DFT results

Within r2SCAN, hexagonal FeHf2ZrN5 [P6_3/mmc] is found to have a cell volume of 219.8 Å³ and a number of atoms in the cell of 18. tetragonal Cd2SiGeAs4 [I-4] was studied in SevenNet-0 (machine-learned potential), where its cell volume equals 411.1 Å³, its number of formula units Z equals 2 and its volume per atom equals 25.69 Å³. HfFe3Co8Ga4 [R-3m] was studied in r2SCAN, where its cell volume (hexagonal axes, Z = 3) equals 573.1 Å³ and its volume per atom equals 11.94 Å³. LiNbO3 [P4mm] was studied in PBEsol, where its cell volume (5 atoms) equals 61.89 Å³. AlGa5P3As3 [Cm] was studied in GFN1-xTB (tight binding), where its cell volume (24 atoms) equals 548.7 Å³. Within PBE, rhombohedral LaFe2SbO6 [R32] (remark: not the ground state) is found to have a cell volume (hexagonal axes) of 348.0 Å³ and a number of atoms in the cell of 30. trigonal InTiIrO5 [P3m1] was studied in r²SCAN+U, where its cell volume (8 atoms) equals 94.24 Å³. monoclinic TiPt3Ag2 [P2/m] was studied in PET-OMAD-S (machine-learned potential), where its cell volume equals 92.15 Å³ and its number of atoms in the cell equals 6. trigonal CdBeSSe [P3m1] was studied in r2SCAN, where its cell volume (Z = 3) equals 253.8 Å³. Within PBEsol, orthorhombic Ti3VO8 [C222] is found to have a cell volume (Z = 2) of 269.1 Å³ and a volume per atom of 11.21 Å³. Within PET-OMat-S (machine-learned potential), Mg2Ga3 [R-3m] is found to have a cell volume (hexagonal axes, Z = 3) of 295.2 Å³. Within PBE, tetragonal KLa2VS5 [I4/mcm] is found to have a cell volume (36 atoms) of 886.7 Å³. Within r2SCAN, orthorhombic P2S [Imm2] is found to have a cell volume (24 atoms) of 595.7 Å³ and a volume per atom of 24.82 Å³. cubic Ra2ZnSO6 [Fm-3m] was studied in HSE06, where its cell volume (Z = 4) equals 505.6 Å³. Within r2SCAN, tetragonal EuYON [P4/mmm] is found to have a cell volume (12 atoms) of 183.5 Å³. Sb2Ir2O7 [Fd-3m] was studied in r2SCAN, where its cell volume equals 1053 Å³, its number of formula units Z equals 8 and its volume per atom equals 11.97 Å³.